Computed values

With SevenNet-0 (machine-learned potential), we obtain for HfZr2GeO8 [Cm] a unit cell volume of 342.9 Å³ and a number of formula units Z of 2. With r2SCAN, we obtain for CaCo2GeP [I4mm] a unit cell volume (10 atoms) of 150.1 Å³. Calculations on LiGeBO4 [I-4] with PBE yield a unit cell volume (14 atoms) of 144.8 Å³. Calculations on TaGaSrO5 [C2/c] with HSE06 yield a unit cell volume of 439.4 Å³ and a number of atoms in the cell of 32. Calculations on La2Ir [P-3m1] with vdW-DF yield a unit cell volume of 105.6 Å³ and a number of atoms in the cell of 3. Calculations on NiHf2Ge2 [C2/m] with r2SCAN yield a unit cell volume of 326.8 Å³, a number of formula units Z of 4 and a volume per atom of 16.34 Å³. With PET-MAD-S 1.6 (machine-learned potential), we obtain for Ga3P2As [Imm2] a unit cell volume of 252.6 Å³ and a number of formula units Z of 2. Calculations on ZrPu2Li3S6 [C2/m] with r2SCAN yield a unit cell volume of 489.6 Å³, a number of formula units Z of 2 and a volume per atom of 20.40 Å³. With PBEsol, we obtain for L12 In3Y a unit cell volume (4 atoms) of 95.22 Å³. With r2SCAN, we obtain for Zn4Cu7Pd [P-1] a unit cell volume of 149.4 Å³ and a number of atoms in the cell of 12. Calculations on BiIrTh [F-43m] with r2SCAN+SOC yield a unit cell volume (12 atoms) of 318.1 Å³. Calculations on CrF2 [P21/c] with r2SCAN-L yield a unit cell volume (6 atoms) of 79.80 Å³. With PBEsol, we obtain for In2LaNaCl6 [R3] a unit cell volume (hexagonal axes, 30 atoms) of 925.1 Å³. With r2SCAN+rVV10, we obtain for ScCsGeCl6 [P312] a unit cell volume of 296.6 Å³ and a number of formula units Z of 1. With r2SCAN, we obtain for PtLaRa2O6 [Fm-3m] a unit cell volume of 649.6 Å³, a number of atoms in the cell of 40 and a volume per atom of 16.24 Å³. With HISS+SOC, we obtain for CaAs3 [C2/m] a unit cell volume (16 atoms) of 374.5 Å³. Calculations on RuW2Ti3 [P4/mmm] with SOGGA11 yield a unit cell volume of 95.27 Å³, a number of atoms in the cell of 6 and a volume per atom of 15.88 Å³. With revPBE, we obtain for chalcopyrite GaCuS2 [I-42d] a unit cell volume of 314.6 Å³ and a number of atoms in the cell of 16. Calculations on TaCs3Se4 [I-42m] with MACE-MPA-0 (machine-learned potential) yield a unit cell volume of 791.5 Å³, a number of atoms in the cell of 16 and a volume per atom of 49.47 Å³. With r2SCAN+rVV10, we obtain for C8H16CuIN4S2 [C2/c] a unit cell volume of 1353 Å³, a number of atoms in the cell of 128 and a volume per atom of 10.57 Å³. Calculations on Zn3ReZr4 [P4/mmm] with r2SCAN yield a unit cell volume of 146.7 Å³ and a number of atoms in the cell of 8. Calculations on MnPt4Al5 [P4/mmm] with PBEsol yield a unit cell volume (10 atoms) of 139.5 Å³ and a volume per atom of 13.95 Å³. With HSE06, we obtain for Ga2In4As3PSb2 [P1] a unit cell volume of 335.9 Å³ and a number of formula units Z of 1. With SevenNet-0 (machine-learned potential), we obtain for Y2SrF8 [C2] a unit cell volume of 295.3 Å³ and a number of formula units Z of 2.